Computed values

Crystal	Space group	Case	Functional	Remark	Net moment [μB/atom]
Y3ZnSn3	C2/m	-	r2SCAN	-	0.07
monoclinic Ni₄IrCu	C2/m	-	r2SCAN	-	0.56
monoclinic Na₃Ti₂VTe₆	C2/m	-	r2SCAN+rVV10	-	0.33
rhombohedral Fe₃AlGe	R3̄m	(101̄1) surface plane, thickness t = 8.4 Å	r2SCAN	-	1.43
LiMgRhSn	F-43m	-	r2SCAN	-	0.00
Sr10Cu5W4MoO30	I4/m	-	r2SCAN+U	-	0.00
Hf6VCrMn8	I4/mmm	-	r2SCAN	doubtful	0.91
LaY4Sc	C2/m	-	r2SCAN	-	0.00
monoclinic InGaTe₃	Cm	-	r2SCAN+rVV10	-	0.00
CaCoSb2	P4/nmm	at 8 GPa	r2SCAN	-	0.20
rhombohedral Nb₃VSe₈	R3̄m	-	r2SCAN+rVV10	-	0.00
CdCl2-type CoCl₂	-	-	revPBE+D3	D3 may have made this false; in its own antiferromagnetic order	0.00
triclinic Ga₈Al₇BiAs₈P₈	P1	-	r2SCANh	-	0.00
monoclinic LiCa₂NpSe₄	P2/m	-	r2SCAN+rVV10	-	0.50
tetragonal ScCo₂RhB	P4/mmm	-	r2SCAN	-	0.00
tetragonal MnFe₈	I4/mmm	-	HSE06	-	2.82
tetragonal CaPaV₂O₈	I4̄m2	-	r2SCAN	-	0.08
Eu2STe	P4/mmm	+3% uniaxial strain along [100]	r2SCAN	-	3.50
orthorhombic LiHgGaTe₃	C222₁	-	r2SCAN+rVV10	-	0.00
monoclinic ordered CoSn₀.₅Ge₀.₅	P2₁/c	-	r2SCAN	-	0.00
Nb2CoAl4	Cm	spins ferromagnetic	HSEsol	-	0.26
orthorhombic Zr₇Co₂Pd₂	Imm2	-	r2SCAN	-	0.00
tetragonal WNi₁₄Ga	P4/mmm	-	r2SCAN	-	0.38
tetragonal ordered PtSe₀.₅S₀.₅	P4̄m2	-	r2SCAN	-	0.00
VNbO4	Cmm2	spins parallel	HSE06	-	0.33
trigonal KRhTeO₆	P312	-	r2SCAN	-	0.00
Ca2MnNi2	C2/m	-	r2SCAN	-	0.00
Y2GaSi	P21/m	-	r2SCAN	-	0.00
trigonal Ca₇B₂	P3̄m1	-	r2SCAN	the magnetic order is undecided	0.02
NiCO5	P1	sheet, 2 layers	r2SCAN+rVV10	doubtful: the run may have ended in a false, metastable or unconverged electronic or spin state	0.29
CsPd2F6	Fd-3m	-	r2SCAN	-	0.33
CuOsF7	Imma	-	r2SCAN+U	-	0.00